amorphous As21Te64Se15 | r²SCAN+rVV10 | density (d) 5.352 g/cm3 | mean coordination number 2.337 | mean bond length 2.680 Å | ΔE_form 0.093 eV atom⁻¹
Nb₆Cr₇ intermetallic in R3̄m | r2SCAN | theoretical density 7.96 g/cm3 | formation energy ΔEcp relative to the most competing phases 160 meV per atom | E_coh 4.69 eV atom⁻¹ | D(EF) 0.93 per eV per atom
strontium digallide in P6/mmm | r2SCAN | theoretical density 4.90 g/cm3 | formation energy ΔEcp relative to the most competing phases -55 meV per atom | E_coh 3.09 eV atom⁻¹ | D(EF) 0.38 per eV per atom
amorphous Si58Ca42 oxide | r²SCAN+rVV10 (remark: a learned potential made the glass) | mass per unit volume 2.74 g/cm3
europium gallium oxide (Eu₃GaO) in P2₁/m | r2SCAN | theoretical density 7.39 g/cm3 | formation energy ΔEcp relative to the most competing phases 59 meV per atom | E_coh 3.86 eV atom⁻¹ | D(EF) 0.94 per eV per atom
C₄H₇InO₅ in Cmcm | r²SCAN+rVV10 | theoretical density 2.40 g/cm3
ordered AgMg₂.₅Cd₁.₅I₆Br₃ in P321 | r²SCAN+rVV10 | theoretical density 5.06 g/cm3 | E_coh 2.65 eV atom⁻¹
barium yttrium tin selenide (BaY₂SnSe₆) in Pnnm | r2SCAN | theoretical density 5.20 g/cm3 | formation energy ΔEcp relative to the most competing phases 139 meV per atom | E_coh 4.48 eV atom⁻¹
lanthanum vanadium phosphide (LaVP₂) in Cmm2 | r²SCAN+rVV10 | theoretical density 5.05 g/cm3 | formation energy ΔEcp relative to the most competing phases 71 meV per atom | E_coh 5.37 eV atom⁻¹ | D(EF) 0.16 per eV per atom
titanium tungsten nitride (Ti₂W₃N₅) in Amm2 | r2SCAN | theoretical density 12.08 g/cm3 | E_coh 6.75 eV atom⁻¹ | D(EF) 0.20 per eV per atom
Ta₂RhCu₅ intermetallic in Amm2 | r2SCAN | theoretical density 12.08 g/cm3 | average distance from each atom to its closest neighbor 2.552 Å | lattice parameter a 4.287 Å | length of lattice vector b 5.406 Å | c lattice constant 9.282 Å | Ta–neighbour distance averaged over the 12 closest atoms 2.685 Å
ordered Ta₀.₁₂₅Nb₀.₈₇₅Mn₂Sn in Fm3̄m | r2SCAN | theoretical density 8.35 g/cm3 | formation energy ΔEcp relative to the most competing phases 12 meV per atom | E_coh 4.19 eV atom⁻¹ | D(EF) 0.40 per eV per atom
Ba₅CAs₂ in P3̄ | r2SCAN | theoretical density 3.68 g/cm3 | formation energy ΔEcp relative to the most competing phases 42 meV per atom | E_coh 3.77 eV atom⁻¹ | D(EF) 0.13 per eV per atom
ZnPdV2O6 in P1 | r²SCAN+U | theoretical density 5.71 g/cm3 | formation energy ΔEcp relative to the most competing phases 58 meV per atom | D(EF) 0.09 per eV per atom
NbV₂Mo intermetallic in P4/mmm | r2SCAN | theoretical density 8.03 g/cm3
a-(La₂O₃)₀.₅₃₆(Ta₂O₅)₀.₂₈₂(ZrO₂)₀.₀₉₁(TeO₂)₀.₀₉₁ | r²SCAN+rVV10 (remark: a learned potential made the glass) | mass per unit volume 6.82 g/cm3
BaPdAl2O5 in Cmcm | r2SCAN | theoretical density 5.24 g/cm3 | formation energy ΔEcp relative to the most competing phases 84 meV per atom | E_coh 5.69 eV atom⁻¹
Fe₄₄Co₁₇Si₁₄P₂₅ metallic glass | r2SCAN (remark: a learned potential made the glass) | density (d) 6.604 g/cm3 | mean coordination number 10.8 | mean bond length 2.493 Å | ΔE_form -0.179 eV atom⁻¹
amorphous La56Al44 oxide | r²SCAN+rVV10 (remark: a learned potential made the glass) | mass per unit volume 5.13 g/cm3
Zn₂GeS₄ in I4̄2m | r2SCAN | theoretical density 3.70 g/cm3 | formation energy ΔEcp relative to the most competing phases 7 meV per atom | E_coh 3.39 eV atom⁻¹
CdAg₂SiSe₃S in P1 | r2SCAN | theoretical density 5.25 g/cm3 | formation energy ΔEcp relative to the most competing phases 22 meV per atom | E_coh 3.23 eV atom⁻¹
potassium aluminum telluride (KAlTe₂) in I4/mcm | r2SCAN | theoretical density 4.07 g/cm3 | formation energy ΔEcp relative to the most competing phases -68 meV per atom | E_coh 3.21 eV atom⁻¹
NbTa₄PtAl₂ intermetallic in Pm | r2SCAN | theoretical density 13.15 g/cm3 | average distance from each atom to its closest neighbor 2.621 Å | lattice parameter a 5.094 Å | length of lattice vector b 5.137 Å | c lattice constant 5.142 Å | β angle of the conventional unit cell 90.01 °
Hf₈Ga₃Ge₁₁BiTe in Amm2 | r2SCAN | theoretical density 10.30 g/cm3 | formation energy ΔEcp relative to the most competing phases 35 meV per atom | E_coh 4.94 eV atom⁻¹ | D(EF) 0.25 per eV per atom